DFT results

Ba3Sb2(PO4)4 (space group C2/c) | r²SCAN | electrons per atom (filled shells, Ba 5p) 6.0 | band centre from the valence band top (filled shells, Ba 5p) -10.22 eV | electrons per atom (filled shells, Sb 5s) 1.7 | band centre from the valence band top (filled shells, Sb 5s) -5.89 eV | electrons per atom (filled shells, Sb 5p) 1.4 | band centre from the valence band top (filled shells, Sb 5p) -4.03 eV
CoTiSi (space group Pnma), -1% axial strain in the [100] direction | CHGNet 0.3.0 (machine-learned potential) | volume 13.1 Å³/atom
AgK2Sb (space group Cmcm), electrons as charge carriers | HSE06+SOC | Seebeck coefficient at 300 K (doping 1e+18 per cm³) -402 μV/K | Seebeck coefficient at 300 K (doping 1e+19 per cm³) -211 μV/K | Seebeck coefficient at 300 K (doping 1e+20 per cm³) -69 μV/K | Seebeck coefficient at 300 K (doping 1e+21 per cm³) -44 μV/K
Cr6HoGe6 (space group Amm2) | r²SCAN | percent change of axes for 1 percent of volume (a) 0.16 | percent change of axes for 1 percent of volume (b) 0.43 | percent change of axes for 1 percent of volume (c) 0.42
NbTi3C3N (space group Amm2) | OFR2 (remark: doubtful: it includes the strain energy of another functional's geometry) | energy of formation -1.21 eV/atom
IrInO4 (space group P21/c), temp. 300 K | r²SCAN | lattice thermal conductivity 16 W/(m K) | isotopically pure lattice thermal conductivity 16 W/(m K) | lattice thermal conductivity in 100 nm grains 9.7 W/(m K) | lattice thermal diffusivity 6.2 mm²/s | isochoric heat capacity 2.64 MJ/(m³ K) | heat capacity weighted anharmonic linewidth percent of frequency 0.84
PdTe2Se3 (space group Pm) | GGA-PBEsol | density of states within about 0.4 eV of the Fermi level 0.386 states/eV per atom | shear modulus (Hill average) 21.34 GPa | Young's modulus (Hill average) 55.65 GPa | highest zone-centre vibration of the computed cell 212.3 cm⁻¹ | Poisson's ratio (Hill average) 0.304 | longitudinal speed of sound in a polycrystal 3.321 km/s
RbLi2PaBr8 (space group C2/m) | HSE | theoretical least direct gap 2.58 eV | theoretical band gap with spin-orbit coupling 2.37 eV | theoretical least direct gap with spin-orbit coupling 2.38 eV
NiCo2Fe3Mn6 (space group Cm), under biaxial strain of +0.5% in the (001) plane | MEAM (force field) | energy relative to the unstrained cell 0.367 meV/atom | mean in-plane stress, positive in tension 0.976 GPa
Zr2MnK2Te6 (space group C2/m) | r2SCAN+rVV10 | field gradient Vzz (K) -1.14 ×10²¹ V/m² | field gradient's asymmetry (K) 0.11 | quadrupole coupling size (K) 1.66 MHz | highest NQR line (K) 0.831 MHz | field gradient Vzz (Mn) -0.58 ×10²¹ V/m² | field gradient's asymmetry (Mn) 0.11
LiK2As (space group R3m), in the unit cell of K2LiSb | HSE | theoretical smallest direct gap 0.855 eV
AgTmSi (space group P-62m), p-type carriers | r2SCAN+SOC (remark: The undoped crystal's own electrons and holes change the coefficient by 10 μV/K or more up to 10²¹ per cm³ at 300 K, up to 10²¹ at 600 K and up to 10²¹ at 900 K, and the second set's often at heavier doping and lower temperature too. Those values, of which some even have their sign reversed, hang on the overlap, and on giving electrons and holes the same relaxation time. r2SCAN can close a real gap. In the DFT code and without spin-orbit coupling, HSE06 gives these bands no gap) | Seebeck coefficient at 900 K (doping 1e+18 per cm³) -7 μV/K | Seebeck coefficient at 900 K (doping 1e+19 per cm³) -6 μV/K | Seebeck coefficient at 900 K (doping 1e+20 per cm³) -1 μV/K | Seebeck coefficient at 900 K (doping 1e+21 per cm³) 49 μV/K